We ran DFT (PBE) on Y<sub>2</sub>Fe<sub>5</sub>Co<sub>12</sub> (space group R-3m, #166) and found that its unit cell volume (hexagonal axes, 57 atoms) is 734.2 Å³.
When In<sub>6</sub>RuSi<sub>2</sub>O<sub>8</sub> (space group Fm-3m, #225) is calculated with r²SCANh, the unit cell volume (Z = 4) is 997.6 Å³.
We ran optPBE-vdW on Hf<sub>2</sub>RhZn (space group Fm-3m, #225) and found that its unit cell volume is 287.0 Å³ and its number of formula units Z is 4.
When β-CoAl is calculated with r2SCAN meta-GGA, the unit cell volume (Z = 1) is 22.46 Å³.
When Cd4Se3S (space group P-43m) is calculated with Stillinger-Weber (force field), the unit cell volume is 215.6 Å³, the number of formula units Z is 1 and the volume per atom is 26.95 Å³.
We ran r²SCAN+SOC on L12 Pt<sub>3</sub>Sn (space group Pm-3m, #221) and found that its unit cell volume is 65.14 Å³ and its number of atoms in the cell is 4.
When IrAuF<sub>6</sub> (space group R-3, #148) is calculated with DFT (PBEsol), the unit cell volume (hexagonal axes) is 339.8 Å³, the number of atoms in the cell is 24 and the volume per atom is 14.16 Å³.
We ran r2SCAN meta-GGA on Sc<sub>5</sub>Hf<sub>2</sub>Ta<sub>3</sub>Os<sub>10</sub> (space group Immm, #71) and found that its unit cell volume (Z = 2) is 652.8 Å³.
When LaRh3Be (space group Pm-3m) is calculated with r2SCAN meta-GGA, the unit cell volume (Z = 1) is 80.25 Å³.
When H6SeSBr2 (space group R3m) is calculated with HSE06+D3, the unit cell volume (hexagonal axes) is 494.3 Å³ and the number of formula units Z is 3.
We ran r2SCAN meta-GGA on Ti4RuO2 (space group I4/mmm) and found that its unit cell volume (14 atoms) is 168.0 Å³.
When MgSc<sub>2</sub>HfO<sub>6</sub> (space group R-3, #148) is calculated with r2SCAN meta-GGA, the unit cell volume (hexagonal axes) is 360.7 Å³ and the number of formula units Z is 3.
When UPSe (space group P4/nmm) is calculated with HSE06 hybrid DFT, the unit cell volume (Z = 2) is 127.5 Å³.
When chalcopyrite CuInS<sub>2</sub> is calculated with r²SCANh, the unit cell volume (Z = 4) is 339.0 Å³.
We ran Stillinger-Weber (force field) on HgZn6S7 (space group R3m) and found that its unit cell volume (hexagonal axes) is 860.9 Å³ and its number of formula units Z is 3.
We ran WC on GaO (space group P6<sub>3</sub>mc, #186) and found that its unit cell volume (4 atoms) is 54.71 Å³ and its volume per atom is 13.68 Å³.
We ran r2SCAN meta-GGA on HfTaN<sub>2</sub> (space group P4/mmm, #123) and found that its unit cell volume is 44.28 Å³ and its number of atoms in the cell is 4.
When wurtzite GaN (space group P63mc) is calculated with DFT (PBEsol), the unit cell volume (Z = 2) is 45.49 Å³.
We ran MACE-MPA-0 (machine-learned potential) on Ba<sub>2</sub>FeInO<sub>6</sub> (space group Fm-3m, #225) (remark: not the ground state) and found that its unit cell volume (Z = 4) is 564.7 Å³.
When InP (space group P-6m2, #187) is calculated with TPSS, the unit cell volume (Z = 1) is 43.46 Å³ and the volume per atom is 21.73 Å³.
When CuRu<sub>3</sub> (space group R-3m, #166) is calculated with SevenNet-l3i5 (machine-learned potential), the unit cell volume (hexagonal axes, Z = 3) is 165.9 Å³ and the volume per atom is 13.83 Å³.
When Cs<sub>4</sub>FeCr<sub>3</sub>O<sub>8</sub> (space group P-4, #81) is calculated with r²SCAN+U, the unit cell volume is 296.6 Å³ and the number of atoms in the cell is 16.
When RbNa<sub>3</sub>H<sub>4</sub> (space group Pm-3m, #221) is calculated with PET-MAD-S 1.6+D3(BJ) (machine-learned potential), the unit cell volume is 142.0 Å³ and the number of formula units Z is 1.
When Cs<sub>2</sub>Mg<sub>2</sub>SnTe<sub>4</sub> (space group C2/m, #12) is calculated with r²SCAN+SOC, the unit cell volume (Z = 2) is 696.4 Å³.
We ran revPBE on Ba<sub>3</sub>Cr<sub>2</sub>O<sub>8</sub> (space group R-3m, #166) and found that its unit cell volume (hexagonal axes, 39 atoms) is 649.3 Å³ and its volume per atom is 16.65 Å³.
When Si4Sb (space group R-3m) is calculated with r²SCAN+rVV10, the unit cell volume (hexagonal axes) is 696.6 Å³ and the number of atoms in the cell is 30.
When KFeRhCl6 (space group P312) is calculated with r²SCAN+U+rVV10, the unit cell volume (9 atoms) is 231.5 Å³.
When SrCaLa<sub>2</sub>Te<sub>4</sub> (space group P2/m, #10) is calculated with r²SCAN+rVV10, the unit cell volume is 271.1 Å³, the number of formula units Z is 1 and the volume per atom is 33.89 Å³.
We ran r2SCAN meta-GGA on VGeSi (space group P3<sub>2</sub>12, #153) and found that its unit cell volume (9 atoms) is 121.1 Å³.
We ran DFT (PBEsol) on B2 HfRu (space group Pm-3m) and found that its unit cell volume is 33.04 Å³ and its number of formula units Z is 1.
We ran PW91 on Ta (space group Im-3m) and found that its unit cell volume is 36.55 Å³ and its number of atoms in the cell is 2.
We ran rev-vdW-DF2 on Sn<sub>2</sub>Si<sub>3</sub>C<sub>4</sub>Ge (space group P3m1, #156) and found that its unit cell volume (10 atoms) is 146.0 Å³.